Task: estimate the r²SCAN result for Zn2Ge2AsP3 [#5].
Answer: unit cell volume 328.5 Å³ and number of formula units Z 2

Q: What does GGA-PBE give for ReOs2S4Cl3 [#87]?
A: The volume of the conventional unit cell is 1300 Å³, the number of atoms in the cell is 40 and the volume per atom is 32.49 Å³.

Q: What does r²SCAN give for Ga16Rh7Zr6 [#225]?
A: The unit cell volume (Z = 4) is 1863 Å³ and the volume per atom is 16.06 Å³.

Q: What does HSE give for CoMg2O4 [#91]?
A: The unit cell volume (Z = 4) is 278.3 Å³.

Task: estimate the r²SCAN result for NiTiSi [#129].
Answer: conventional cell volume 79.29 Å³, number of formula units Z 2 and volume per atom 13.22 Å³

Task: estimate the r²SCAN result for TiVCo2As2 [P-4m2].
Answer: volume of the unit cell (Z = 1) 84.96 Å³

Task: estimate the rMS-RPBEl result for Al2In2NSb3 [#25].
Answer: cell volume V (8 atoms) 209.0 Å³

Q: What does HSE give for Sr4GeSeI2 [#10]?
A: The unit cell volume (Z = 1) is 295.9 Å³ and the volume per atom is 36.98 Å³.